DFT results

Calculations on Ag (space group Fm-3m) with GFN1-xTB (tight binding) yield a volume of the unit cell of 75.60 Å³, a number of atoms in the cell of 4 and a volume per atom of 18.90 Å³. With PBEsol+D3, we obtain for Ca₄O₃F₂ (space group C2/m) a unit cell volume of 266.4 Å³ and a number of formula units Z of 2. Calculations on HfNbN₂ (space group P4/mmm) with PBEsol yield a conventional cell volume (Z = 1) of 43.80 Å³. With r2SCAN, we obtain for Li₇Zn₅Ge₃ (space group P3m1) a volume of the unit cell of 215.2 Å³ and a number of formula units Z of 1. Calculations on AlInGa2P3As (space group Cm) with HISS yield a unit cell volume of 349.8 Å³ and a number of formula units Z of 2. Calculations on B2 WMo (space group Pm-3m) with PBEsol yield a cell volume of 31.07 Å³ and a number of formula units Z of 1. With MACE-MPA-0+D3(BJ) (machine-learned potential), we obtain for stannic oxide (space group P4₂/nmc) a cell volume (6 atoms) of 68.94 Å³ and a volume per atom of 11.49 Å³. With PET-OMat-S+D3(BJ) (machine-learned potential), we obtain for KNaS (space group P4/nmm) a cell volume V (6 atoms) of 163.1 Å³ and a volume per atom of 27.18 Å³.